Computed values

## Y2Sc2BCl5 in C2/m
r2SCAN results
real permittivity ε′ at 633 nm: 5.2
absorptive part ε2 of the complex permittivity for 633 nm light: 7.0

## TbRhGe2 in Immm
r2SCAN results
real permittivity ε′ at 633 nm: 4.9
absorptive part ε2 of the complex permittivity for 633 nm light: 16

## BaCu3Ga2 in Cmcm
r2SCAN results
real permittivity ε′ at 633 nm: -4.3
absorptive part ε2 of the complex permittivity for 633 nm light: 17

## Tl2BiSbSe4 in Imma
r²SCAN+rVV10 results
real permittivity ε′ at 633 nm: 29
absorptive part ε2 of the complex permittivity for 633 nm light: 23

## Ca5PdZn4 in P4/mmm
r2SCAN results
real permittivity ε′ at 633 nm: -7.1
absorptive part ε2 of the complex permittivity for 633 nm light: 4.8

## Hf2V3Mo in R-3m
r2SCAN results
real permittivity ε′ at 633 nm: 6.9
absorptive part ε2 of the complex permittivity for 633 nm light: 36

## Y3Mg2AgAu3 in Amm2
r2SCAN results
real permittivity ε′ at 633 nm: -5.5
absorptive part ε2 of the complex permittivity for 633 nm light: 19

## Ba4In6Bi7 in Im-3m
r²SCAN+rVV10 results
real permittivity ε′ at 633 nm: -3.7
absorptive part ε2 of the complex permittivity for 633 nm light: 22

## La2Ag5Zn5 in Pmmm
r2SCAN results
real permittivity ε′ at 633 nm: -11
absorptive part ε2 of the complex permittivity for 633 nm light: 14

## Ca2Ir4ZnAs3 in P-4m2
r2SCAN results
real permittivity ε′ at 633 nm: 0.20
absorptive part ε2 of the complex permittivity for 633 nm light: 21

## cubic perovskite BaBiO3
r2SCAN results
real permittivity ε′ at 633 nm: 0.92
absorptive part ε2 of the complex permittivity for 633 nm light: 0.22

## YbF2 in P42/mnm
r2SCAN results
real permittivity ε′ at 633 nm: 2.5
absorptive part ε2 of the complex permittivity for 633 nm light: 0.32

## Ca2CuGe3 in Pmm2
r2SCAN results
real permittivity ε′ at 633 nm: 14
absorptive part ε2 of the complex permittivity for 633 nm light: 16

## LaRhGa6 in P4/mmm
r2SCAN results
real permittivity ε′ at 633 nm: -3.3
absorptive part ε2 of the complex permittivity for 633 nm light: 21

## Rh3Al in I4/mmm
r2SCAN results
real permittivity ε′ at 633 nm: -9.2
absorptive part ε2 of the complex permittivity for 633 nm light: 35

## La2Ag3AuZn4 in P-4m2
r2SCAN results
real permittivity ε′ at 633 nm: -11
absorptive part ε2 of the complex permittivity for 633 nm light: 15